Computed values

r2SCAN with HSE06 band edges predicts that interstitial O (Oᵢ) in Ca2 Ge3 O8 in C2/m has a zero phonon line (hole capture at charge -2) of 3.20 eV, a relaxation energy (hole capture at charge -2) of 1.40 eV, a mean phonon energy (hole capture at charge -2) of 45 meV, a lower bound on the Huang Rhys factor (hole capture at charge -2) of 31.2, a classical barrier to nonradiative capture (hole capture at charge -2) of 0.58 eV and an emission peak if radiative (hole capture at charge -2) of 1.80 eV.
r2SCAN+rVV10 with HSE06 band edges predicts that a N vacancy (V_N) in C₇H₆Cl₂N₄ in P2₁/c (Wyckoff position 4e at (0.23, 0.74, 0.64)) has a zero phonon line (hole capture at charge -1) of 3.09 eV, a relaxation energy (hole capture at charge -1) of 0.23 eV, a mean phonon energy (hole capture at charge -1) of 107 meV, a classical barrier to nonradiative capture (hole capture at charge -1) of 8.87 eV, an emission peak if radiative (hole capture at charge -1) of 2.86 eV and an emission width at 300 K (hole capture at charge -1) of 0.38 eV.